formula & symmetry & system & method & result & observed \\
\hline
cubic cadmium telluride & No. 225 & - & PBE & density 5.43 g/cm³; energy above competing phases 92 meV/atom; cohesive energy 1.95 eV/atom & CdTe (F-43m): density = 5.86 g/cm³ (300 K), cohesive energy = 99 kcal/mol, or 2.15 eV per atom \\
A15 Zr3Sn & Pm-3n & - & r2SCAN & density 7.28 g/cm³; energy above competing phases 24 meV/atom; cohesive energy 5.48 eV/atom; states at Fermi level 1.00 per eV per atom & - \\
Fe3Al & Fm-3m & - & PBE & density 6.83 g/cm³; energy above competing phases 5 meV/atom; cohesive energy 4.73 eV/atom; states at Fermi level 0.75 per eV per atom & density = 6.7 g/cm³ \\
hexagonal W7Os3B2C6 & No. 187 & compare: mixture & BEEF-vdW & formation energy in BEEF-vdW -0.136 eV per atom; spread of the formation energy over BEEF-vdW's ensemble 0.113 eV per atom; spread of the energy above the mixture of its competing phases 13 meV per atom; share of the ensemble in which it lies below the mixture of its competing phases 21 % & - \\
monoclinic Cu4Sc5O10 & No. 12 & - & PBE & density 4.07 g/cm³; energy above competing phases 65 meV/atom; cohesive energy 5.89 eV/atom; states at Fermi level 0.32 per eV per atom & - \\
hexagonal Sc2SnC & No. 194 & - & r2SCAN & formation energy -0.78 eV per atom & - \\
tetragonal Li2MnNiO4 & No. 119 & neutral nickel-on-manganese antisite defect, calculated in a cell of 32 atoms & PBEsol & density of states within about 0.4 eV of the Fermi level 0.292 states/eV per atom; spin polarisation near the Fermi level 8.59 %; largest spin moment on one atom 3.247 μB & - \\
cubic Li3Hg & No. 217 & - & r2SCAN & formation energy -0.24 eV per atom & - \\